| Compound | Symmetry | Functional | Splitting of the top two valence bands [eV] |
|---|---|---|---|
| RbPbPS4 | Pnma, no. 62 | r2SCAN+rVV10 | 0.00 |
| Pb2WO5 | C2/m, no. 12 | r2SCAN | 0.22 |
| Y2O2(SO4) | C2/c | r2SCAN | 0.00 |
| BaTe3S6 | Cmc21 | r2SCAN+rVV10 | 0.03 |
| CaHg(CO3)2 | R-3 | r2SCAN | 0.32 |
| C32H26O6 | P-1, no. 2 | r2SCAN+rVV10 | 0.12 |
| BaIn4Te7 | Pmn21, no. 31 | r2SCAN+rVV10 | 0.00 |
| Na5AgGe2S7 | C2/c, no. 15 | r2SCAN | 0.02 |
| BaBiO(BO3) | C2/m | r2SCAN | 0.10 |
| CaWO4 | P21/c, no. 14 | r2SCAN | 0.03 |
| SrBi2F8 | C2/m, no. 12 | r2SCAN | 0.27 |
| Ba4Ce3O10 | I4/mmm | r2SCAN | 0.00 |
| La2AgInTe5 | Cmc21, no. 36 | r2SCAN+rVV10 | 0.20 |
| Li4AlRh3O8 | R-3m | r2SCAN | 0.07 |
| Nd(S2O7)(HSO4) | P21/c | r2SCAN | 0.00 |
| Na3Ho2BiO6 | C2/m, no. 12 | r2SCAN | 1.01 |